Simulation summary

trigonal ordered Sn<sub>0.25</sub>Ge<sub>1.75</sub>C [P3m1, trigonal], ε_[11-20] = +1%, uniaxial | r2SCAN meta-GGA | avg. transverse strain ε<sub>T</sub> -0.214 %
Be2GeSiAs4 [I-4], Si vacancy | r²SCAN with HSE06 band edges | no. of unpaired electrons for defect charge +1 1 | no. of unpaired electrons for defect charge 0 0.00